DFT results

CsKS3 (Cmc21) / r2SCAN+rVV10 / per-atom electron population of the occupied Cs(5p) states: 6.0 / occupied Cs 5p band center relative to the valence band maximum: -8.43 eV / per-atom electron population of the occupied K(3p) states: 6.0 / occupied K 3p band center relative to the valence band maximum: -13.70 eV / per-atom electron population of the occupied S(3p) states: 4.6 / occupied S 3p band center relative to the valence band maximum: -2.82 eV
Ba2MgAu6Al (R-3m) / r²SCAN / per-atom electron population of the occupied Ba(5p) states: 6.0 / E_F-referenced center of mass of the occupied Ba 5p partial DOS: -14.23 eV / per-atom electron population of the occupied Au(5d) states: 9.8 / E_F-referenced center of mass of the occupied Au 5d partial DOS: -4.67 eV / per-atom electron population of the occupied Al(3p) states: 2.8 / E_F-referenced center of mass of the occupied Al 3p partial DOS: -3.50 eV
potassium sodium cerium oxide (K2Na2CeO4) (C2/m) / r²SCAN / per-atom electron population of the occupied O(2p) states: 5.0 / occupied O 2p band center relative to the valence band maximum: -0.88 eV
Cr-Co-Ni compound Cr2Co3Ni3 (Pmmm) / r²SCAN / per-atom electron population of the occupied Cr(3d) states: 5.1 / E_F-referenced center of mass of the occupied Cr 3d partial DOS: -2.74 eV / per-atom electron population of the occupied Co(3d) states: 7.8 / E_F-referenced center of mass of the occupied Co 3d partial DOS: -2.64 eV / per-atom electron population of the occupied Ni(3d) states: 8.8 / E_F-referenced center of mass of the occupied Ni 3d partial DOS: -2.33 eV
C16H10ClCuN5O (P-1) / r2SCAN+rVV10 / per-atom electron population of the occupied Cu(3d) states: 9.3 / occupied Cu 3d band center relative to the valence band maximum: -2.60 eV / per-atom electron population of the occupied C(2p) states: 2.6 / occupied C 2p band center relative to the valence band maximum: -5.54 eV / per-atom electron population of the occupied O(2p) states: 4.7 / occupied O 2p band center relative to the valence band maximum: -4.25 eV
Ca-Ni-Sn compound Ca7Ni4Sn13 (P4/m) / r²SCAN / per-atom electron population of the occupied Ni(3d) states: 9.0 / E_F-referenced center of mass of the occupied Ni 3d partial DOS: -1.95 eV / per-atom electron population of the occupied Sn(5s) states: 1.6 / E_F-referenced center of mass of the occupied Sn 5s partial DOS: -7.34 eV / per-atom electron population of the occupied Sn(5p) states: 3.1 / E_F-referenced center of mass of the occupied Sn 5p partial DOS: -2.60 eV
Hf-Fe-Pt-Al compound HfFePtAl (F-43m) / r²SCAN / per-atom electron population of the occupied Al(3p) states: 2.5 / E_F-referenced center of mass of the occupied Al 3p partial DOS: -3.62 eV
Rb3H3As2O8 (P1) / r²SCAN / per-atom electron population of the occupied As(4p) states: 1.2 / occupied As 4p band center relative to the valence band maximum: -4.17 eV / per-atom electron population of the occupied O(2p) states: 5.0 / occupied O 2p band center relative to the valence band maximum: -2.04 eV